{"formula": "Sr₃Ru₂O₇", "sg": "Ccce, No. 68", "xc": "r²SCAN", "remark": "the magnetic order is undecided", "total spin moment [μB per formula unit]": 4.00}
{"formula": "NbCr₃C₄", "sg": "Pm3̄m, No. 221", "xc": "r²SCAN", "remark": "another spin order may be lower", "total spin moment [μB per formula unit]": 6.58}
{"formula": "BaGdCuTe2Se", "sg": "Cmcm", "xc": "r²SCAN", "total spin moment [μB per formula unit]": 0.00}
{"formula": "LaThI₄", "sg": "Pmma, No. 51", "xc": "vdW-DF3-opt2", "remark": "the magnetic order is undecided", "total spin moment [μB per formula unit]": 0.7}
{"formula": "VTe₃", "sg": "P2₁/m, No. 11", "xc": "MS-PBEl", "remark": "other calculations of this phase find no net moment", "total spin moment [μB per formula unit]": 0.85}
{"formula": "rutile OsO₂", "xc": "AM05", "total spin moment [μB per formula unit]": 0.00}
{"formula": "Li₂CeCl₆", "sg": "P3̄1m, No. 162", "xc": "r2SCAN+rVV10", "total spin moment [μB per formula unit]": 0.00}
{"formula": "Si₃PON₅", "sg": "P2₁, No. 4", "xc": "r²SCAN", "total spin moment [μB per formula unit]": 0.00}
{"formula": "LiSbSe₂", "sg": "C2/c, No. 15", "xc": "HSE06", "total spin moment [μB per formula unit]": 0.00}
{"formula": "ZrCo4Ga8", "sg": "I4/mmm", "xc": "PBE", "total spin moment [μB per formula unit]": 0.00}
{"formula": "HoAu₂In", "sg": "Fm3̄m, No. 225", "xc": "PBEsol", "remark": "another spin order may be lower", "total spin moment [μB per formula unit]": 3.56}
{"formula": "HfTaC₂", "sg": "I4₁/amd, No. 141", "xc": "r²SCAN", "total spin moment [μB per formula unit]": 0.00}
{"formula": "EuBe2N2", "sg": "I4/mcm", "xc": "r²SCAN", "total spin moment [μB per formula unit]": 7.0}
{"formula": "AsO", "sg": "P2₁/c, No. 14", "xc": "r2SCAN+rVV10", "total spin moment [μB per formula unit]": 0.00}
{"formula": "Ti₃OsIr", "sg": "C2/m, No. 12", "xc": "r²SCAN", "total spin moment [μB per formula unit]": 0.00}
{"formula": "MgHfSb", "sg": "I4/mmm, No. 139", "xc": "r²SCAN", "total spin moment [μB per formula unit]": 0.00}